Computed values

1. rhombohedral ScTiP2 (R-3m, No. 166), at 5 GPa: PBEsol frequency of the lowest Γ-point optical mode (negative values denote imaginary frequencies) 223.2 cm^-1
2. CaMgPt2Si2 (P-3m1): r2SCAN elastic modulus c11 223 GPa, elastic modulus c12 97.8 GPa, elastic modulus c13 63.4 GPa, elastic modulus c33 110 GPa, elastic modulus c44 34.9 GPa, elastic modulus c14 7.9 GPa
3. hexagonal Sc3GeN2 (P63/mmc, No. 194), (10-10) face: r2SCAN work function Φ 2.94 eV
4. tetragonal Sc5PdIn4 (P4/mmm, No. 123): r2SCAN G 35.5 GPa, Young modulus 92.4 GPa, Poisson's ratio 0.30, ρ_calc 6.11 g cm⁻³, bulk modulus of elasticity 77.2 GPa, universal elastic anisotropy index 1.5
5. orthorhombic CsNiScF6 (Imma, No. 74): r²SCAN+U a-axis hole mass m_h,a 1.9 m₀
6. amorphous (HfO2)0.75(Al2O3)0.25: r²SCAN+rVV10 (remark: a learned potential made the glass; this method failed its lab check; its conductivities tend to be low) Allen–Feldman thermal conductivity κ_AF at 300 K 0.894 W/m-K, D_th at 300 K 0.349 mm²/s
7. orthorhombic Fe5Pd6Pt (Immm, No. 71): r2SCAN K_0 185 GPa
8. rhombohedral LiScTe2 (R-3m, No. 166): an optimally tuned hybrid (PBE-based, with a spin-orbit correction) computed energy difference ΔE_g between the smallest direct and fundamental band gaps using the optimally tuned (OT) hybrid 0.86 eV
9. orthorhombic ZrRuSi (Pnma, No. 62), +2.4% uniaxial strain along [001]: SevenNet-0 (machine-learned potential) E_strained − E_unstrained 2.391 meV atom⁻¹, tension-positive uniaxial stress 1.914 GPa
10. orthorhombic CsCuS4 (P212121, No. 19): r²SCAN+SOC (remark: The holes are so heavy that they may hop rather than move in bands, which the calculation assumes) intrinsic σ/τ along the a axis at 900 K 0.00027 ×10¹⁸ per Ω m s, undoped conductivity σ along lattice vector b divided by scattering time τ at 900 K 1.3e-05 ×10¹⁸ per Ω m s, intrinsic c-axis conductivity per unit relaxation time (σ_c/τ) at T = 900 K 4.8e-06 ×10¹⁸ per Ω m s
11. monoclinic K2Be2F7 (C2/m, No. 12): r2SCAN F 2p projected DOS at the Fermi level (states/eV per F atom) 0.20
12. orthorhombic Hf4SiN2 (Cmcm, No. 63): r2SCAN ⟨q_Bader⟩(Hf) 1.49 e, ⟨q_Bader⟩(Si) -1.97 e, ⟨q_Bader⟩(N) -1.98 e
13. monoclinic VIr (P21/m, No. 11): LDA (remark: doubtful) computed band gap 0.00 eV
14. zinc-blende AlSb: r²SCAN+rVV10 and r²SCAN (remark: signs depend on the cell's orientation) d14 coefficient -2.2 pC/N; vs measured: piezoelectric coefficient d14 1.64 pC/N (zincblende, 300 K)
15. hexagonal Tl3OI (P63/mmc, No. 194): HSE06 computed band gap 1.79 eV
16. monoclinic CaYAuTe3 (C2/m, No. 12): r²SCAN+rVV10 number of electrons in occupied 4d states per Y atom 1.9, number of electrons in occupied 5d states per Au atom 9.7, occupied Au 5d band center relative to the Fermi level -4.54 eV, number of electrons in occupied 5s states per Te atom 1.8, occupied Te 5s band center relative to the Fermi level -11.47 eV, number of electrons in occupied 5p states per Te atom 4.8
17. cubic ZrZn (Pm-3m, No. 221): r2SCAN dimensionless electron–phonon coupling (EPC) strength λ 0.08, percentage of the electron-phonon coupling constant λ from the three lowest branches 77 %, superconducting transition temperature 0.00 K, anisotropic superconducting transition temperature 0.00 K, phonon-enhanced Sommerfeld coefficient 0.71 mJ/(K² mol of formula units), DOS at E_F summed over both spin channels 0.14 per eV per atom
18. orthorhombic Nd2Ti3O8Br2 (Pbcn, No. 60): r²SCAN+rVV10 K_0 94 GPa
19. Rb2CrU2Se6 (C2/m): r²SCAN+rVV10 Cr spin moment magnitude (with SOC) 3.18 Bohr magnetons, U spin moment magnitude (with SOC) 2.14 Bohr magnetons, net spin magnetisation including spin-orbit coupling 7.77 μB per formula unit
20. monoclinic Ba6Au2NS (P21/c, No. 14): r²SCAN+rVV10 V_zz at the N nucleus -0.79 ×10²¹ V/m², EFG asymmetry (N) 0.81, magnitude of e²qQ/h at the N site 0.391 MHz, N NQR frequency ν_NQR (highest line) 0.373 MHz, V_zz at the S nucleus -0.68 ×10²¹ V/m², EFG asymmetry (S) 0.62
21. triclinic CrCoIr3 (P-1, No. 2): r2SCAN magnitude of e²qQ/h at the Co site 31.6 MHz, Co NQR frequency ν_NQR (highest line) 6.74 MHz
22. monoclinic In6S7 (P21/m, No. 11), F_S center, site 2e at 0.83 0.25 0.97: r²SCAN with HSE06 band edges (+1/0) CTL above the VBM 0.80 eV, donor ionization energy (+1/0) 0.01 eV
23. monoclinic Na3Cd2PdO6 (C2/m, No. 12): r2SCAN plasma energy 1.24 eV, Fermi velocity v_F (rms) 1.09 ×10⁵ m/s, ρ_0 × λ 37.2 ×10⁻¹⁶ Ω m², smallest principal plasma frequency 0.97 eV, Drude plasma energy (maximum over directions) 1.41 eV, electrical resistivity times electron mean free path (ρ·λ) for transport along the best axis 29.0 ×10⁻¹⁶ Ω m²
24. tetragonal Ba2SrSc2O6 (I4/mmm, No. 139), free carriers (electrons): HSE06+SOC Seebeck coefficient (1e+18 cm⁻³ doping, 600 K) -620 μV K⁻¹, Seebeck coefficient (1e+19 cm⁻³ doping, 600 K) -422 μV K⁻¹, Seebeck coefficient (1e+20 cm⁻³ doping, 600 K) -224 μV K⁻¹, Seebeck coefficient (1e+21 cm⁻³ doping, 600 K) -51 μV K⁻¹
25. K3EuGe3O8(OH)2 (Pnma): r2SCAN formation enthalpy -2.00 eV atom⁻¹
26. C10H14Cl2N4OZn (P-1): r²SCAN+rVV10 effective electron mass at 11° to the c direction 6.0 m₀, electron effective mass m_e* at 23° from a 21 m₀, m_e* at 18° from the (010) plane normal 41 m₀
27. trigonal FeCo11Ni3Cu3 (P3, No. 143), far pair: HSE06 (remark: doubtful: it includes the strain energy of another functional's geometry) pair interaction energy (negative = attractive) -0.024 eV
28. TaTe2 (P-1): r²SCAN+D4 energy barrier for interlayer sliding 1.78 meV Å⁻², energy barrier for interlayer sliding at the more resistant gap if two exist 1.78 meV Å⁻²
29. fcc Cu (100) deposited on cubic Lu2Ti2O7 (100): r²SCAN+rVV10 shortest film–substrate distance 1.94 angstrom, interfacial dipole shift 0.478 eV
30. orthorhombic GeAsS (Pnna, No. 52): r²SCAN+rVV10 barycentre of the filled part of the As 4p band referenced to the valence band edge E_v -2.41 eV, number of electrons in occupied 3p states per S atom 4.5, barycentre of the filled part of the S 3p band referenced to the valence band edge E_v -2.47 eV
31. monoclinic Cs3Sr2UTe6 (C2/m, No. 12): r²SCAN+rVV10 conduction-band density-of-states effective mass 5.1 m₀, conduction band effective density of states N_c at 300 K 2.9e+20 cm^-3, splitting between the lowest CB and the next like-spin CB 0.00 eV, effective mass (holes) 3.8 m₀, hole DOS effective mass 4.9 m₀, valence-band effective DOS at 300 K 2.7e+20 cm^-3
32. monoclinic Cs2U2PuTe6 (C2/m, No. 12): r²SCAN+rVV10 electron effective mass m* 2.40 m₀